Computed values

Formula & Symmetry & Case & Theory & Remark & Result \\
\hline
HRhS$_2$ & Pmn2$_1$ & - & HSE06+D3 & - & minimum optical phonon frequency ω$_{min}$ at the Γ point (imaginary modes negative) 97.78 1/cm \\
kieserite-type ZnSeO$_4$·H$_2$O & - & - & r2SCAN meta-GGA & - & band center of the strongest IR absorption 3286 1/cm; intensity of the strongest IR band 2861 km/mol; total intensity of the IR-active modes 7056 km/mol; highest polar LO phonon frequency 3360 1/cm \\
V$_4$Si$_2$CN & P$\bar{3}$m1 & - & DFT (PBEsol) & - & DOS within ~0.2 eV of E$_F$ 0.740 states/eV per atom; G$_H$ 116.4 GPa; Hill-averaged Young's modulus 297.0 GPa; elastic stiffness coefficient c$_{11}$ 324.2 GPa; elastic stiffness coefficient c$_{12}$ 138.7 GPa; elastic stiffness coefficient c$_{13}$ 179.6 GPa \\
NiTiGe & Pnma & (010) face, 7.4 Å slab & DFT-LDA & doubtful: it includes the strain energy of another functional's geometry & surface energy γ 2.75 J m-2 \\
Sn$_2$HfS$_6$ & C2/m & - & rev-vdW-DF2 & - & formation energy from the elements -0.88 eV atom⁻¹ \\
K2InBi & Pbcm & (100) surface & r2SCAN+rVV10 & - & surface energy γ 0.34 J m-2 \\
Ca$_{0.75}$Ba$_{0.25}$F$_2$ & Pnma & configurationally random alloy & HSE06 hybrid DFT & - & calculated E$_{gap}$ 9.29 eV \\
Hf$_3$YN$_3$ & R$\bar{3}$m & - & r2SCAN meta-GGA & - & ΔE vs. competing phases 10 meV per atom; DOS(E$_F$) 0.31 per eV per atom \\
Na2PtC2 & P-3m1 & holes & HSE06 + SOC & - & largest ratio of power factor to scattering time at 300 K with a thermopower of at least 100 μV/K in magnitude 46 ×10¹⁰ W/(m K² s) \\
NaCa2PuF8 & I4/mmm & - & r2SCAN+U & - & principal EFG component V$_{zz}$ at the Na site 0.22 ×10²¹ V/m²; EFG asymmetry (Na) 0.39; modulus of the sodium nuclear quadrupole coupling e²Qq/h 0.547 MHz; max. NQR freq. (Na) 0.281 MHz; principal EFG component V$_{zz}$ at the Ca site 0.31 ×10²¹ V/m²; EFG asymmetry (Ca) 0.34 \\
KCe2FeO6 & R-3 & - & TPSSh & doubtful: the run may have ended in a false, metastable or unconverged electronic or spin state & calculated E$_{gap}$ 1.57 eV \\
HgMgS$_2$ & Cm & at a temperature of 300 K & r2SCAN meta-GGA & - & median v$_g$ (heat carriers, lowest-κ direction) 1.3 km s⁻¹; median relaxation time of heat-carrying phonons along the lowest-κ direction 22 ps \\